First-principles data

We ran r2SCAN+rVV10 on BiRhTe [P2$_1$3, #198] and found that its density is 10.45 g/cm³, its energy above competing phases is -82 meV/atom and its cohesive energy is 4.06 eV/atom. When BiRhTe (pyrite type) is measured, the density is 10.61 g/cm³ (298 K, X-ray density).

When RbAuI2 [P2/m] is calculated with DFT-HSE06, the computed least direct gap is 3.62 eV and the density is 4.32 g/cm³.